Computed values

LuWO4Cl (P-1) was studied in r2SCAN, where its C_V,m at 50 K equals 35.7 J/(mol K), its C_V,m at 100 K equals 77.0 J/(mol K), its C_V,m at 200 K equals 118.3 J/(mol K), its C_V,m at 298 K equals 137.2 J/(mol K), its C_V,m at 600 K equals 161.0 J/(mol K) and its C_V,m at 1000 K equals 169.4 J/(mol K). trigonal NiO8PdV2 (No. 164) was studied in r2SCAN+U, where its C_V,m at 50 K equals 24 J/(mol K), its C_V,m at 100 K equals 85 J/(mol K), its C_V,m at 200 K equals 174 J/(mol K), its C_V,m at 298 K equals 218 J/(mol K), its C_V,m at 600 K equals 271 J/(mol K) and its C_V,m at 1000 K equals 288 J/(mol K). Within r2SCAN+U, tetragonal CoFe8O16Zn3 (No. 115) is found to have a C_V,m at 50 K of 56 J/(mol K), a C_V,m at 100 K of 193 J/(mol K), a C_V,m at 200 K of 423 J/(mol K), a C_V,m at 298 K of 540 J/(mol K), a C_V,m at 600 K of 652 J/(mol K) and a C_V,m at 1000 K of 680 J/(mol K). TbPd2Ge2 (I4/mmm) was studied in r2SCAN, where its C_V,m at 50 K equals 51.5 J/(mol K), its C_V,m at 100 K equals 91.0 J/(mol K), its C_V,m at 200 K equals 114.0 J/(mol K), its C_V,m at 298 K equals 119.5 J/(mol K), its C_V,m at 600 K equals 123.5 J/(mol K) and its C_V,m at 1000 K equals 124.0 J/(mol K). Within r2SCAN+rVV10, monoclinic AgBaBiSe3 (No. 11) is found to have a C_V,m at 50 K of 81.0 J/(mol K), a C_V,m at 100 K of 124.2 J/(mol K), a C_V,m at 200 K of 142.8 J/(mol K), a C_V,m at 298 K of 146.4 J/(mol K), a C_V,m at 600 K of 148.8 J/(mol K) and a C_V,m at 1000 K of 149.4 J/(mol K). Ba2ZrVO6 (I4/mmm) was studied in r2SCAN+U, where its C_V,m at 50 K equals 35 J/(mol K), its C_V,m at 100 K equals 95 J/(mol K), its C_V,m at 200 K equals 171 J/(mol K), its C_V,m at 298 K equals 205 J/(mol K), its C_V,m at 600 K equals 236 J/(mol K) and its C_V,m at 1000 K equals 244 J/(mol K). Ba(ClO4)2·3H2O (P63/m) was studied in r2SCAN, where its C_V,m at 50 K equals 88 J/(mol K), its C_V,m at 100 K equals 158 J/(mol K), its C_V,m at 200 K equals 244 J/(mol K), its C_V,m at 298 K equals 300 J/(mol K), its C_V,m at 600 K equals 384 J/(mol K) and its C_V,m at 1000 K equals 426 J/(mol K). orthorhombic AsLi2NaO4 (No. 31) was studied in r2SCAN, where its C_V,m at 50 K equals 19.2 J/(mol K), its C_V,m at 100 K equals 54.4 J/(mol K), its C_V,m at 200 K equals 112.8 J/(mol K), its C_V,m at 298 K equals 145.6 J/(mol K), its C_V,m at 600 K equals 181.6 J/(mol K) and its C_V,m at 1000 K equals 192.8 J/(mol K).